Compound; Symmetry; Case; Method; Remark; Result
trigonal O6 Ru1 Sr1 Ta1; P312; -; r2SCAN meta-GGA; -; modulus of the Ru atomic spin moment with SO coupling 1.61 μ_B
tetragonal ordered LaCu2Ge1.5Si0.5; P-4m2; -; r2SCAN meta-GGA; -; "electric field gradient (EFG) Vzz at lanthanum nuclei 4.06 ×10²¹ V/m²; asymmetry parameter of the electric field gradient at La 0.16; La quadrupolar coupling magnitude 20.2 MHz; highest La NQR frequency 4.33 MHz; electric field gradient (EFG) Vzz at silicon nuclei -4.85 ×10²¹ V/m²; asymmetry parameter of the electric field gradient at Si 0.00"
rhombohedral Al1 O6 Sc1 Y2; R-3; Pb replacing Sc, 1/4 substitution; revM11; -; "computed HOMO-LUMO energy gap ΔEHL 6.167 eV; net magnetic moment of the simulation cell (spin only) 1 μ_B; largest on-site spin moment 0.339 μ_B"
baddeleyite-type niobium(V) oxynitride; P21/c; holes; HSE06+SOC; -; "Seebeck coefficient α for a doping density of 1e+18/cm³ at 300 K 634 μV K⁻¹; Seebeck coefficient α for a doping density of 1e+19/cm³ at 300 K 436 μV K⁻¹; Seebeck coefficient α for a doping density of 1e+20/cm³ at 300 K 244 μV K⁻¹; Seebeck coefficient α for a doping density of 1e+21/cm³ at 300 K 103 μV K⁻¹"
tetragonal Mn1 Se4 Zn3; I-42m; -; r2SCAN meta-GGA; -; "max. phonon frequency 246 cm⁻¹; maximum ωLO(Γ) 246 cm⁻¹; average phonon wavenumber 152 cm⁻¹; Debye temperature θD from the average phonon frequency 292 K; maximum phonon gap 0 cm⁻¹; zero-point energy 28.3 meV per atom"
V2RhPt; Cmmm; -; r2SCAN meta-GGA; -; "shear modulus of elasticity 117 GPa; E-modulus 298 GPa; Poisson's ratio ν 0.28; mass per unit volume 12 g/cm^3; hydrostatic bulk modulus 222 GPa; universal anisotropy factor AU 1.1"
tetragonal Co1 Ga3 Ni2; P4/mmm; (101) facet, 10.7 Å slab; optPBE-vdW; -; density of states within about 0.2 eV of the Fermi energy 0.559 states/eV per atom
cubic V1 Zn4 Zr1; F-43m; -; r2SCAN meta-GGA; -; "Zr 4d PDOS at EF (states/eV/Zr atom) 0.65; V 3d PDOS at EF (states/eV/V atom) 0.86; Zn 3d PDOS at EF (states/eV/Zn atom) 0.010"
tetragonal Cl4 Cu2 Zn1; P-42m; -; r2SCAN+D3(BJ); without LO-TO splitting; highest-frequency Γ mode without LO–TO splitting 290 cm⁻¹
triclinic Ir1 Nb1 O32 Sr16 Ti6; P1; -; r2SCANh; -; "computed fundamental gap including spin–orbit effects 1.66 eV; mass per unit volume 5.40 g/cm^3; formation energy with respect to competing phases -3 meV per atom"
SrZrRhAl; F-43m; -; r2SCAN meta-GGA; -; formation energy -0.1 eV/atom
tetragonal Ag1 Cu1 Sn1 Te4 Zn1; I-4; Cu-on-Zn antisite defect; HSE06 hybrid DFT; -; "(0/1-) CTL above the VBM 0.06 eV; (0/1-) CTL below the CBM 0.38 eV"